DFT results

According to DFT (r2SCAN), ZrNbAl₂ (Pnma, No. 62) has a Zr 4d orbital occupancy per atom of 3.1, a mean energy of the filled zirconium 4d states measured from the Fermi level of -1.64 eV, a Nb 4d orbital occupancy per atom of 4.3, a mean energy of the filled niobium 4d states measured from the Fermi level of -1.49 eV, an Al 3p orbital occupancy per atom of 2.2 and a mean energy of the filled aluminum 3p states measured from the Fermi level of -2.72 eV. At the DFT (r2SCAN) level, Cr₃PdB₃ (Cmcm, No. 63) shows a Cr 3d orbital occupancy per atom of 5.0, a mean energy of the filled chromium 3d states measured from the Fermi level of -2.34 eV, a Pd 4d orbital occupancy per atom of 9.0, a mean energy of the filled palladium 4d states measured from the Fermi level of -4.67 eV, a B 2p orbital occupancy per atom of 2.6 and a mean energy of the filled boron 2p states measured from the Fermi level of -4.62 eV. According to r2SCAN+U, Ca₂Co₂B₂P₄O₁₆(OH)₂·4H₂O (P1̄, No. 2) has a P 3p orbital occupancy per atom of 1.1, a normalized first moment of the occupied P 3p projected density of states about the VBM of -5.88 eV, an O 2p orbital occupancy per atom of 5.1 and a normalized first moment of the occupied O 2p projected density of states about the VBM of -3.81 eV. At the r2SCAN+U level, Rb₂CuCl₂F₂ (I4/mmm, No. 139) shows a Rb 4p orbital occupancy per atom of 6.0, a normalized first moment of the occupied Rb 4p projected density of states about the VBM of -8.06 eV, a Cu 3d orbital occupancy per atom of 9.2, a normalized first moment of the occupied Cu 3d projected density of states about the VBM of -3.17 eV, a Cl 3p orbital occupancy per atom of 5.7 and a normalized first moment of the occupied Cl 3p projected density of states about the VBM of -1.29 eV.